rhombohedral Y8CTe3S3 in #166 | HSE | computed band gap 0.00 eV
monoclinic La-Pd-Ag compound La3Pd4Ag2 in #12 | r²SCAN | unscreened plasma energy of free electrons 3.13 eV | least unscreened plasma energy over polarisations 2.63 eV | lowest plasmon 10.18 eV | sunlight absorbed by an opaque piece 46 % | daylight through a 10 nm film 32 % | width of hyperbolic range 0.00 eV